Computed values

cubic SnCoLa$_3$ (Pm-3m, cubic) | DFT (PBEsol) | unit-cell volume (Z = 1): 141.3 Å³
triclinic ScSbF$_6$ (P1, triclinic) | r2SCAN+rVV10 | unit-cell volume (80 atoms): 1187 Å³
tetragonal ordered MgS$_{0.5}$Se$_{0.5}$ (P-4m2, tetragonal) | DFT (PBEsol) | unit-cell volume: 97.15 Å³ | number of atoms in the cell: 4 | volume per atom: 24.29 Å³
PbTi$_2$C MAX phase | r2SCAN meta-GGA | unit-cell volume (8 atoms): 124.6 Å³ | volume per atom: 15.58 Å³
MgCd2I6 (P-31m) | r2SCAN+rVV10 | unit-cell volume (Z = 1): 318.7 Å³
monoclinic NbTaY$_2$N$_4$O$_2$ (C2, monoclinic) | DFT-LDA | unit-cell volume (20 atoms): 240.4 Å³
Ca2HfGeO6 (I4/m) | optB88-vdW | unit-cell volume: 238.6 Å³ | number of formula units Z: 2
hexagonal PbBaH$_4$ (P-6m2, hexagonal) | DFT-LDA | unit-cell volume (6 atoms): 81.38 Å³ | volume per atom: 13.56 Å³
trigonal BeNi$_2$LiSi$_2$ (P-3m1, trigonal) | r2SCAN meta-GGA | unit-cell volume (Z = 1): 62.70 Å³ | volume per atom: 10.45 Å³
MgPd2Ga (P63/mmc) | r2SCAN meta-GGA | unit-cell volume (8 atoms): 132.3 Å³
tetragonal Sc$_5$SiSe$_4$ (I4/m, tetragonal) | HSE06 hybrid DFT | unit-cell volume (Z = 2): 405.5 Å³
RbYTe2 (P63/mmc) | r2SCAN+rVV10 | unit-cell volume (8 atoms): 294.3 Å³ | volume per atom: 36.79 Å³